InGaAl2P4 [I-42m, tetragonal] by HSE06 → volume of the conventional unit cell 346.2 Å³, number of formula units Z 2
HfTi2Hg3 [P4/mmm, tetragonal] by r2SCAN → volume of the conventional unit cell (Z = 1) 115.4 Å³, volume per atom 19.23 Å³
SrLa2Cu6 [P6/mmm, hexagonal] by r2SCAN → volume of the conventional unit cell 189.5 Å³, number of formula units Z 1, volume per atom 21.05 Å³
NbW [Imma] by HSE06 → volume of the conventional unit cell 132.7 Å³, number of atoms in the cell 8
AuCu2Pt [F-43m, cubic] by PBE → volume of the conventional unit cell 235.7 Å³, number of atoms in the cell 16
Y2O2BrCl [Pmma] by PBE → volume of the conventional unit cell 266.3 Å³, number of formula units Z 2
Ta2WPtSe8 [P3m1] by PBE+D3(BJ) → volume of the conventional unit cell 248.0 Å³, number of atoms in the cell 12
Ni2CoCu5Al8 [Amm2, orthorhombic] by r2SCAN → volume of the conventional unit cell (Z = 2) 394.5 Å³, volume per atom 12.33 Å³